Calculated properties

Formula  Space group  Theory  HSE06 conduction-band complexity factor  Minimum eigenvalue of the electron effective mass tensor at the HSE06 level [m_e]  HSE06 electron effective mass along the heaviest direction [m_e]  Minimum vertical separation between the two lowest conduction bands near the CBM (HSE06) [eV]  Assured N_v*K* for electrons (HSE06)  Assured DOS mass m_d* for electrons from HSE06 [m_e]
hexagonal ScAl3C3  No. 194  HSE  4.6  0.30  0.72  0.13  4.6  1.04